CrF₃ (space group R3̄c) was studied in HSE06 (remark: in its own antiferromagnetic order), where its total spin moment equals 0.00 μB per formula unit. Within r2SCAN, Ca₂Pd₆BH (space group Fm3̄m) is found to have a total spin moment of 0.00 μB per formula unit. Y2Co9Ni6Cu2 (space group C2/m) was studied in r2SCAN, where its total spin moment equals 17.93 μB per formula unit. Within r2SCAN, Rb2V2BrCl5 (space group Amm2) (remark: not the ground state; doubtful: the run may have ended in a false, metastable or unconverged electronic or spin state) is found to have a total spin moment of 4.5 μB per formula unit. Within r²SCAN+rVV10, BiGaCl6 (space group P1) is found to have a total spin moment of 0.00 μB per formula unit. Mg₂C₃ (space group C2/m) was studied in r2SCAN, where its total spin moment equals 0.00 μB per formula unit. PdV₂O₄ (space group Imma) was studied in PBE+U (remark: another spin order may be lower), where its total spin moment equals 2.00 μB per formula unit. Within PBE, β-NaGaO₂ is found to have a total spin moment of 0.00 μB per formula unit. Within r2SCAN, UIrAl (space group P6̄2m) is found to have a total spin moment of 0.00 μB per formula unit. Within RPBE, VRuO3 (space group R32) (remark: another spin order may be lower) is found to have a total spin moment of 0.98 μB per formula unit. Within r²SCAN+rVV10, Al₂SnO₅ (space group C2/c) is found to have a total spin moment of 0.00 μB per formula unit. Li₈ThTe₆ (space group R3̄) was studied in r²SCAN+rVV10, where its total spin moment equals 0.00 μB per formula unit. Within r2SCAN, KGd₂CuSe₄ (space group Cmcm) is found to have a total spin moment of 0.00 μB per formula unit. Within PBEsol, MnAuCu (space group I4mm) is found to have a total spin moment of 3.85 μB per formula unit. Gd₂C (space group P3̄m1) was studied in r2SCAN, where its total spin moment equals 16.0 μB per formula unit. Ba₄CaLaFe₆O₁₆ (space group P4/mmm) was studied in r²SCAN+U, where its total spin moment equals 0.00 μB per formula unit.